formula	symmetry	system	functional	remark	result	observed
orthorhombic iron disilicide	-	aluminum substituting for silicon, site 16g at 0.13 0.04 0.73	r2SCAN with HSE06 band edges	-	(0/1-) CTL above the VBM 0.24 eV; (0/1-) CTL below the CBM 1.35 eV	FeSi2 (β, Cmce): defect level above the valence band 100 meV, or 0.1 eV (for Al, acceptor, Si site, approximate)
alpha-PbO2-type GeO2	Pbcn	interstitial H	HSE06 hybrid DFT	-	(1+/0) CTL above the VBM 3.96 eV; (1+/0) CTL below the CBM 0.02 eV	-
cuspidine (Ca4Si2O7F2)	-	manganese substituting for calcium, site 4e at 0.03 0.08 0.32	HSE06 hybrid DFT	further charges may be stable	(2+/1+) CTL above the VBM 0.45 eV; (2+/1+) CTL below the CBM 6.00 eV; (1+/0) CTL above the VBM 2.04 eV; (1+/0) CTL below the CBM 4.42 eV	-
CuGaTeSe	Cc	Mg on Ga's site	r2SCAN+rVV10 with HSE06 band edges	-	(0/1-) CTL above the VBM 0.04 eV; (0/1-) CTL below the CBM 1.32 eV	-